formula & space group & theory & result \\
\hline
RbHgNpTe$_{3}$ & Cmcm, orthorhombic & r2SCAN+rVV10 & field gradient Vzz (Rb) 0.39 ×10²¹ V/m²; field gradient's asymmetry (Rb) 0.78; quadrupole coupling size (Rb) 1.26 MHz; highest NQR line (Rb) 0.693 MHz \\
K$_{2}$Na$_{2}$NpO$_{4}$ & C2/m, monoclinic & r2SCAN+U & field gradient Vzz (K) 4.06 ×10²¹ V/m²; field gradient's asymmetry (K) 0.63; quadrupole coupling size (K) 5.92 MHz; highest NQR line (K) 3.15 MHz; field gradient Vzz (Na) -1.69 ×10²¹ V/m²; field gradient's asymmetry (Na) 0.93 \\
Sr$_{2}$Ca$_{2}$SbAsO & I4mm, tetragonal & r2SCAN+rVV10 & field gradient Vzz (Ca) -4.98 ×10²¹ V/m²; field gradient's asymmetry (Ca) 0.04; quadrupole coupling size (Ca) 4.91 MHz; highest NQR line (Ca) 1.05 MHz; field gradient Vzz (Sb) 0.66 ×10²¹ V/m²; field gradient's asymmetry (Sb) 0.00 \\
CsK2Mo3F12 & R-3m & r2SCAN+U & field gradient Vzz (Cs) 8.41 ×10²¹ V/m²; field gradient's asymmetry (Cs) 0.00; quadrupole coupling size (Cs) 0.698 MHz; highest NQR line (Cs) 0.150 MHz; field gradient Vzz (K) -1.41 ×10²¹ V/m²; field gradient's asymmetry (K) 0.00 \\
C$_{8}$H$_{18}$S$_{2}$Te & C2/c, monoclinic & r2SCAN+rVV10 & field gradient Vzz (Te) -105 ×10²¹ V/m²; field gradient's asymmetry (Te) 0.31; field gradient Vzz (S) -21.2 ×10²¹ V/m²; field gradient's asymmetry (S) 0.70; quadrupole coupling size (S) 35.6 MHz; highest NQR line (S) 19.2 MHz \\
CoNiIr$_{2}$ & I$\bar{4}$m2, tetragonal & r2SCAN meta-GGA & field gradient Vzz (Co) 2.05 ×10²¹ V/m²; field gradient's asymmetry (Co) 0.28; quadrupole coupling size (Co) 20.8 MHz; highest NQR line (Co) 4.43 MHz; field gradient Vzz (Ni) 0.33 ×10²¹ V/m² \\
Zr3NbRu4 & Pmmm & r2SCAN meta-GGA & field gradient Vzz (Nb) 0.90 ×10²¹ V/m²; field gradient's asymmetry (Nb) 0.38; quadrupole coupling size (Nb) 6.93 MHz; highest NQR line (Nb) 1.14 MHz \\
Au$_{2}$ZnGa & C2/c, monoclinic & r2SCAN meta-GGA & field gradient Vzz (Zn) 4.06 ×10²¹ V/m²; field gradient's asymmetry (Zn) 0.24; quadrupole coupling size (Zn) 12.0 MHz; highest NQR line (Zn) 3.55 MHz; field gradient Vzz (Ga) 5.02 ×10²¹ V/m²; field gradient's asymmetry (Ga) 0.11 \\